Simulation summary

NaCl-type CaSe | rVV10 | unit cell volume (8 atoms) 211.3 Å³ | volume per atom 26.42 Å³
BAl3N4 in Cm | MACE-MPA-0 (machine-learned potential) | unit cell volume 151.4 Å³ | number of formula units Z 2
Al3Os4Ta in #139 | r²SCAN | unit-cell volume (Z = 2) 226.4 Å³
Ge2O6Sn in #136 | r²SCAN | unit cell volume 183.6 Å³ | number of atoms in the cell 18 | volume per atom 10.20 Å³
Ni3PdPtZr in #160 | r²SCAN | conventional cell volume (hexagonal axes) 244.2 Å³ | number of formula units Z 3
VTiMo2Te8 in Pmm2 | rVV10 | cell volume V (Z = 1) 321.6 Å³ | volume per atom 26.80 Å³
Br3FH2I3Sc3 in #8 | rVV10 | volume of the conventional unit cell (24 atoms) 539.7 Å³ | volume per atom 22.49 Å³
As2Zn3 in #137 | vdW-DF3-opt2 | unit-cell volume 825.2 Å³ | number of formula units Z 8
Au2BiO4Sc in #164 | r²SCAN | cell volume V (Z = 1) 127.7 Å³
SSb2Zr2 in #139 | rSCAN | unit cell volume 377.4 Å³ | number of atoms in the cell 10
Pd5SnSe2 in I4/mmm | r2SCAN+D3(BJ) | cell volume 285.2 Å³ | number of formula units Z 2 | volume per atom 17.83 Å³
Se5Sn6Te in #12 | PET-OMAD-S (machine-learned potential) | unit cell volume (Z = 2) 650.5 Å³ | volume per atom 27.10 Å³
CsLuSeTe in #160 | MS-B86bl | unit cell volume (hexagonal axes) 427.4 Å³ | number of atoms in the cell 12
CsLi3NbS12Ta3 in #148 | r²SCAN | cell volume (hexagonal axes) 1199 Å³ | number of formula units Z 3
SeTeW in #186 | rev-vdW-DF2 | unit cell volume 137.8 Å³ | number of atoms in the cell 6
BaInAlF6 in P312 | PET-MAD-S 1.6 (machine-learned potential) | volume of the conventional unit cell (9 atoms) 165.9 Å³